r²SCAN predicts that the (11-20) surface of BaOsCoO6 in No. 149 (7.6 Å thick film) has an avg. NN distance rNN of 1.894 Å, a film thickness (nucleus to nucleus) of 7.338 Å and a separation of the closest pair of atoms of 1.686 Å.
PBEsol predicts that V3Se in No. 223 (keeping the Nb3Se lattice) has an avg. NN distance rNN of 2.624 Å and a mean bond length between the V site and its 14 nearest neighbours of 2.962 Å.
r²SCAN predicts that the (100) surface of CaFeCoC2 in No. 119 (6.8 Å thick film) has an avg. NN distance rNN of 2.015 Å, a film thickness (nucleus to nucleus) of 5.354 Å and a separation of the closest pair of atoms of 1.802 Å.
HSE06 predicts that chalcopyrite AgGaSe2 in I-42d (+2.4% uniaxial strain along [110], other dimensions held) has an avg. NN distance rNN of 2.498 Å, a shortest bond length from Se to its first coordination sphere of 2.437 Å and a longest Se bond length in the first coordination shell of 2.709 Å.
PBEsol predicts that AuPd2Sn in No. 156 (keeping the AuAg2Sn lattice) has an avg. NN distance rNN of 2.826 Å and a mean bond length between the Pd site and its 12 nearest neighbours of 2.932 Å.
r²SCAN gives the (110) surface of FePdNi4 in No. 12 (12.8 Å thick film) an avg. NN distance rNN of 2.444 Å, a film thickness (nucleus to nucleus) of 11.58 Å and a separation of the closest pair of atoms of 2.347 Å.
HSE06 gives chalcopyrite silver aluminium diselenide in No. 122 (+1.6% [110] uniaxial strain, lateral dimensions fixed) an avg. NN distance rNN of 2.474 Å, a shortest bond length from Ag to its first coordination sphere of 2.685 Å and a longest Ag bond length in the first coordination shell of 2.699 Å.
r²SCAN gives Hg2Zn3S2Te3 in No. 160 (strained +4.5% in shear between [1-100] and [11-20]) an avg. NN distance rNN of 2.515 Å, a shortest bond length from S to its first coordination sphere of 2.312 Å and a longest S bond length in the first coordination shell of 2.608 Å.
r²SCAN predicts that the (001) surface of TaSn in No. 198 (13.5 Å thick film) has an avg. NN distance rNN of 2.761 Å, a film thickness (nucleus to nucleus) of 12.31 Å and a separation of the closest pair of atoms of 2.680 Å.
HSE06 predicts that the (11-20) surface of NiAs-type magnesium telluride (6.3 Å thick film) has an avg. NN distance rNN of 2.796 Å, a film thickness (nucleus to nucleus) of 4.682 Å and a separation of the closest pair of atoms of 2.785 Å.
HSE06+D3 gives AlBr2 in C2/m (on the lattice of GaBr2) an avg. NN distance rNN of 2.330 Å and a mean bond length between the Al site and its 4 nearest neighbours of 2.423 Å.
PBEsol gives a (100) film of CaAuGa (about 8 Å thick (on the ordered crystal's own axes), with Ba for the outermost Ca) an avg. NN distance rNN of 2.769 Å, a thickness excluding van der Waals radii of 7.522 Å and a dNN between a substituted site and the rest of the film of 3.301 Å.
r²SCAN predicts that the (10-10) surface of Ca3Ag3As2Sb in No. 189 (12.5 Å thick film) has an avg. NN distance rNN of 2.794 Å, a film thickness (nucleus to nucleus) of 11.55 Å and a separation of the closest pair of atoms of 2.601 Å.
r²SCAN gives the (110) surface of Fe2Co2Ni in No. 107 (3.5 Å thick film) an avg. NN distance rNN of 2.407 Å, a film thickness (nucleus to nucleus) of 1.946 Å and a separation of the closest pair of atoms of 2.347 Å.
r²SCAN predicts that the (010) surface of La6BiSe5 in C2/m (6.5 Å film) has an avg. NN distance rNN of 2.992 Å, a film thickness (nucleus to nucleus) of 4.378 Å and a separation of the closest pair of atoms of 2.880 Å.
r²SCAN gives MnPd2Pb in No. 225 (keeping the MnPd2Sn lattice) an avg. NN distance rNN of 2.767 Å and a mean bond length between the Pb site and its 8 nearest neighbours of 2.767 Å.